When triclinic C17H21N (P-1, no. 2) is calculated with r2SCAN+rVV10, the C44 is 4.0 GPa, the C55 is 6.4 GPa, the C66 is 6.2 GPa, the C14 is 0.5 GPa, the C15 is 0.2 GPa and the C16 is 1.6 GPa. We ran HISS+SOC on NiGeSb (R-3m) and found that its density of states within about 0.2 eV of the Fermi energy is 0.257 states/eV per atom.